Calculated properties

Crystal, Space group, Case, Functional, Mean specific surface energy [J/m2], Tensile surface stress averaged over both faces and all in-plane directions [N/m]
CdZnTeSe(20-1) surface, Cc, "outermost layer ZnTe, subsurface CdSe and, on the other side, outermost layer CdSe, subsurface ZnTe", r2SCAN+rVV10, 0.45, 0.3
BiMn7O12, Cm, "(20-1) surface, ending in 2 O over O and 3 Mn and, on the other side, ending in 2 O over Mn4O", r²SCAN, 0.99, 3.0
Nb2VSe4(40-1) surface, C2/m, "outermost layer Se, subsurface Se, V and Nb and, on the other side, outermost layer Se, subsurface Nb, Se and Nb", r²SCAN, 0.88, 0.7
Ca5Pd2In(101) surface, I4/mcm, "outermost layer Ca, subsurface Ca and Pd and, on the other side, outermost layer Ca, subsurface Pd", r²SCAN, 0.76, 0.5